compound  symmetry  theory  result
Fe4GeSi3  #146  DFT (r2SCAN)  shear modulus G 120 GPa; Young's modulus E 294 GPa
Ti5WPd4  #123  DFT (r2SCAN)  shear modulus G 35.2 GPa; Young's modulus E 98.6 GPa; Poisson ratio (ν) 0.40; crystallographic density Dx 8.91 g/cm^3; bulk modulus 163 GPa; AU 2.1
Ca2Au3Al2  #63  DFT (r2SCAN)  shear modulus G 22.4 GPa; Young's modulus E 61.4 GPa; Poisson ratio (ν) 0.37; crystallographic density Dx 8.06 g/cm^3; bulk modulus 79.8 GPa; AU 4.7
Ca3Mg2Pd4  #12  DFT (r2SCAN)  shear modulus G 23.6 GPa; Young's modulus E 62.1 GPa; Poisson ratio (ν) 0.32; crystallographic density Dx 4.95 g/cm^3; bulk modulus 55.8 GPa; AU 0.14
Ba3Ir4In4  #217  DFT (r2SCAN)  shear modulus G 34 GPa; Young's modulus E 90 GPa
AgAu3  #139  DFT (r2SCAN)  shear modulus G 24.6 GPa; Young's modulus E 69.7 GPa; Poisson ratio (ν) 0.42; crystallographic density Dx 16.6 g/cm^3; bulk modulus 140 GPa; AU 0.91
KC2O2N5  #2  DFT (r2SCAN)  shear modulus G 8.1 GPa; Young's modulus E 21.0 GPa; Poisson ratio (ν) 0.30; crystallographic density Dx 2.11 g/cm^3; bulk modulus 15.8 GPa; AU 2.8
Sr3Pd4Zn2  #12  DFT (r2SCAN)  shear modulus G 24.3 GPa; Young's modulus E 64.4 GPa; Poisson ratio (ν) 0.32; crystallographic density Dx 6.57 g/cm^3; bulk modulus 59.6 GPa; AU 0.53
YbZn2As2  #164  DFT (r2SCAN)  shear modulus G 39.0 GPa; Young's modulus E 98.4 GPa; Poisson ratio (ν) 0.26; crystallographic density Dx 7.39 g/cm^3; bulk modulus 68.1 GPa; AU 0.20
triarsenic acid  #2  r2SCAN+rVV10  shear modulus G 21.7 GPa; Young's modulus E 53.0 GPa; Poisson ratio (ν) 0.22; crystallographic density Dx 3.63 g/cm^3; bulk modulus 27.9 GPa; AU 3.8
Bi2Cu2ScO4Te2  #139  r2SCAN+rVV10  shear modulus G 39.3 GPa; Young's modulus E 101 GPa; Poisson ratio (ν) 0.28; crystallographic density Dx 7.93 g/cm^3; bulk modulus 72.0 GPa; AU 0.84
Sr4CaB3N6  #229  DFT (r2SCAN)  shear modulus G 40.1 GPa; Young's modulus E 104 GPa; Poisson ratio (ν) 0.30; crystallographic density Dx 3.84 g/cm^3; bulk modulus 84.9 GPa; AU 0.07